Simulation summary

| compound | symmetry | theory | Vzz at the Ta nucleus [×10²¹ V/m²] | electric field gradient asymmetry η at the tantalum nucleus | modulus of the tantalum nuclear quadrupole coupling e²Qq/h [MHz] | highest nuclear quadrupole resonance frequency of tantalum [MHz] | Vzz at the Ge nucleus [×10²¹ V/m²] | electric field gradient asymmetry η at the germanium nucleus |
|---|---|---|---|---|---|---|---|---|
| Ta2Ni9Ge | P4/mmm | r²SCAN | 1.78 | 0.00 | 136 | 29.2 | 0.37 | 0.00 |